Calculated properties

DFT-r2SCAN predicts that W2CrRh9 (P4/mmm) has a states at Fermi level with spin-orbit coupling of 0.73 per eV per atom and a cohesive energy with spin-orbit coupling of 5.72 eV/atom. DFT-PBEsol predicts that AgMn2AlO4 (I-42m) (remark: not the ground state) has a density of states within about 0.4 eV of the Fermi level of 0.350 states/eV per atom, a spin polarisation near the Fermi level of 97.36 %, a shear modulus (Hill average) of 14.75 GPa, a Young's modulus (Hill average) of 42.61 GPa, an elastic constant C11 of 148.6 GPa and an elastic constant C12 of 143.3 GPa. r2SCAN shifted to the HSE06 gap gives KCON5 (P21/c) a refractive index at 589 nm (at 42° from c) of 1.53, a refractive index at 589 nm (along b) of 2.25 and a refractive index at 589 nm (at 47° from a) of 3.41. DFT-r2SCAN gives gadolinium hafnate (Gd2Hf2O7) (C2/m) a mean Bader charge (Gd) of 2.19 e, a mean Bader charge (Hf) of 2.63 e and a mean Bader charge (O) of -1.38 e. r2SCAN+rVV10 predicts that the (01-11) surface of SrCd2As2 (P-3m1) has a surface energy of 0.59 J/m2. DFT-r2SCAN predicts that Cd7ZnS8 (P3m1) (lattice parameters set to Cd7ZnSe8 values) has a mean distance to the nearest neighbour of 2.608 Å and a mean distance from the S site to its 4 nearest neighbours of 2.633 Å. DFT-r2SCAN gives beta-lutetium disilicate (at 12 GPa) a lowest optical phonon at the zone centre (negative if imaginary) of 87.65 cm⁻¹, a mean electronic relative permittivity of 3.157 and a long-wavelength refractive index (mean over directions) of 1.777. When Lu2Si2O7 (C2/m) is measured, the refractive index is 1.74 (Ce-doped). DFT-r2SCAN gives LaIrP (I41md) a plasma energy of 3.2 eV, a root mean square Fermi speed of 0.40 ×10⁶ m/s, a coupling weighted logarithmic mean phonon energy of 13 meV, a coupling weighted root mean square phonon energy of 17 meV, a lambda times mean square phonon energy of 250 meV² and a phonon energy below which half of lambda lies of 11 meV. DFT-r2SCAN gives palladium(II) sulfate (PdSO4) (C2/c) (T = 300 K) a median free path (heat carriers) of 38 nm, a median speed (heat carriers) of 2.6 km/s and a median lifetime (heat carriers) of 12 ps. DFT-r2SCAN predicts that a (010)-oriented SrLaRh2O6 surface (Pmn21) has a surface energy of 1.35 J/m2. r2SCAN+SOC predicts that V2NiRu (P4/mmm) has a magnetic anisotropy energy of -0.012 meV per magnetic atom. DFT-r2SCAN predicts that NdNiGe3 (Cmmm) has a plasma frequency of 3.82 eV, a rms Fermi velocity of 6.22 ×10⁵ m/s, a resistivity times mean free path of 23.1 ×10⁻¹⁶ Ω m², a lowest plasma frequency of 2.34 eV, a highest plasma frequency of 4.41 eV and a resistivity times mean free path along best axis of 17.5 ×10⁻¹⁶ Ω m². r2SCAN with HSE06 band edges gives Mo on the W site (MoW) in W2O3(PO4)2 (Pnma) (4c position, (x, y, z) = (0.2, 0.25, 0.6)) (remark: Its formation energy is below zero at every Fermi level, so either the crystal takes up this defect in bulk, or a competing phase that would limit it isn't listed) a transition level above valence band (0/-1) of 3.30 eV and a transition level below conduction band (0/-1) of 0.66 eV. DFT-HSE06 predicts that Mg2Ag6B (Fm-3m) has a lowest optical phonon at the zone centre (negative if imaginary) of 61.92 cm⁻¹. r2SCAN+rVV10 predicts that vacancy-ordered double perovskite cesium hexaiodozirconate has an energy above hull of 0.0 meV/atom, a cohesive energy of 3.28 eV/atom, a density of 4.76 g/cm³ and a formation energy with spin-orbit coupling of -1.458 eV/atom. r2SCAN+rVV10 gives a (310)-oriented Ti3Te5 surface (P-1) (outermost layer Ti3Te5, subsurface Ti3Te5) a surface energy of 0.74 J/m2.